Computed values

With r2SCAN, we obtain for Cu2FO4P (C2/c, #15) a shear modulus of 55.5 GPa, a Young's modulus of 146 GPa, a Poisson ratio of 0.32, a density of 4.65 g/cm³, a hydrostatic bulk modulus of 130 GPa and a universal anisotropy index of 0.44.
With r2SCAN, we obtain for SrCaPdAg (Amm2) a shear modulus of 18.7 GPa, a Young's modulus of 48.6 GPa, a Poisson ratio of 0.30, a density of 5.24 g/cm³, a hydrostatic bulk modulus of 40.4 GPa and a universal anisotropy index of 0.40.
Calculations on α-MnNaO2 (C2/m, #12) with r2SCAN+U yield a shear modulus of 70 GPa and a Young's modulus of 172 GPa.
With r2SCAN, we obtain for Co3Y3Zn (Cmcm, #63) a shear modulus of 29.7 GPa, a Young's modulus of 79.5 GPa, a Poisson ratio of 0.34, a density of 6.31 g/cm³, a hydrostatic bulk modulus of 83.1 GPa and a universal anisotropy index of 0.24.
Calculations on Pt2SeTe3 (C2/m, #12) with r2SCAN+rVV10 yield a shear modulus of 33.7 GPa, a Young's modulus of 84.1 GPa, a Poisson ratio of 0.25, a density of 9.86 g/cm³, a hydrostatic bulk modulus of 42.0 GPa and a universal anisotropy index of 3.1.
With PBEsol, we obtain for AlCHf3 (Cmcm, #63) a shear modulus of 104 GPa and a Young's modulus of 253 GPa.
With r2SCAN, we obtain for F6NaSb (Ia-3, #206) a shear modulus of 13 GPa and a Young's modulus of 34 GPa.
Calculations on AuNiRhTi (Pmmm, #47) with r2SCAN yield a shear modulus of 103 GPa, a Young's modulus of 266 GPa, a Poisson ratio of 0.29, a density of 12.1 g/cm³, a hydrostatic bulk modulus of 213 GPa and a universal anisotropy index of 0.42.
With r2SCAN, we obtain for InTe8Zr4 (R-3m, #166) a shear modulus of 17 GPa and a Young's modulus of 38 GPa.
With r2SCAN, we obtain for LaO3Y (Ibca, #73) a shear modulus of 52 GPa and a Young's modulus of 139 GPa.
Calculations on Al5HfTi2 (I4/mmm, #139) with r2SCAN yield a shear modulus of 86 GPa and a Young's modulus of 207 GPa.
With r2SCAN, we obtain for Ca5N2NiPd2 (P4/mmm, #123) a shear modulus of 37 GPa and a Young's modulus of 94 GPa.